crystal  space group  case  functional  remark  result
Bi₂Sr₂O₂S₃  C2/m  -  HSE06 with spin–orbit coupling  -  undoped Seebeck coefficient (900 K) 130 μV/K
Sr3CaRe2N6  P-3m1  -  DFT (r2SCAN)  -  field gradient Vzz (Ca) -3.48 ×10²¹ V/m²; field gradient's asymmetry (Ca) 0.00; quadrupole coupling size (Ca) 3.44 MHz; highest NQR line (Ca) 0.736 MHz; field gradient Vzz (Re) 60.6 ×10²¹ V/m²; field gradient's asymmetry (Re) 0.00
InPS₂Se₂  P1  Sn_In center, substituted fraction x = 1/6  DFT (PBEsol)  doubtful  substitution energy 0.95 eV
NbTe₄Br  C2/c  -  perturbation theory (r2SCAN)  -  electronic permittivity, as AMSET was given it 13.4